CaY2S3 [P-3m1] / DFT-r2SCAN / elastic stiffness C11: 143 GPa / elastic stiffness C12: 48.4 GPa / elastic stiffness C13: 58.0 GPa / elastic stiffness C33: 135 GPa / elastic stiffness C44: 68.4 GPa / elastic stiffness C14: 25.4 GPa
AlGa3Zn4Ca2 [P-4m2, no. 115] / DFT-r2SCAN / elastic stiffness C11: 116 GPa / elastic stiffness C12: 20.9 GPa / elastic stiffness C13: 55.2 GPa / elastic stiffness C33: 106 GPa / elastic stiffness C44: 42.1 GPa / elastic stiffness C66: 37.3 GPa
orthorhombic tellurium(VI) fluoride / r2SCAN+rVV10 / elastic stiffness C44: 8.7 GPa / elastic stiffness C55: 7.2 GPa / elastic stiffness C66: 7.7 GPa
La6Sb3P2Te [C2/m, no. 12] / r2SCAN+rVV10 / elastic stiffness C11: 147 GPa / elastic stiffness C12: 22.3 GPa / elastic stiffness C13: 25.4 GPa / elastic stiffness C22: 111 GPa / elastic stiffness C23: 59.7 GPa / elastic stiffness C33: 108 GPa
Zn2SrF6 [C2/m, no. 12] / DFT-r2SCAN / elastic stiffness C11: 89.2 GPa / elastic stiffness C12: 43.6 GPa / elastic stiffness C13: 53.9 GPa / elastic stiffness C22: 116 GPa / elastic stiffness C23: 37.5 GPa / elastic stiffness C33: 97.5 GPa
K3SiTe3 [C2/m, no. 12] / r2SCAN+rVV10 / elastic stiffness C46: -1.6 GPa
AlTaO4 [P21/c] / DFT-r2SCAN / elastic stiffness C44: 166 GPa / elastic stiffness C55: 136 GPa / elastic stiffness C66: 184 GPa / elastic stiffness C15: 54.7 GPa / elastic stiffness C25: -20.1 GPa / elastic stiffness C35: 37.6 GPa
Hf15SiO32 [P1, no. 1] / DFT-r2SCAN / elastic stiffness C45: -20.9 GPa / elastic stiffness C46: 1.9 GPa / elastic stiffness C56: 5.0 GPa